Calculated properties

formula	symmetry	case	method	result
tetragonal Ag1 Hg1 P1 S4	I-4	-	PET-MAD-S 1.6+D3(BJ) (machine-learned potential)	Voigt–Reuss–Hill shear modulus 9.51 GPa; VRH-averaged elastic modulus E 26.09 GPa; C11 36.98 GPa; C12 28.79 GPa; C13 33.69 GPa; C33 50.04 GPa
Sr2Sb	I4/mmm	(001) surface, ending in Sr over Sb	r²SCAN+rVV10	outward displacement of the outermost Sr atoms relative to the slab centre -0.09 angstrom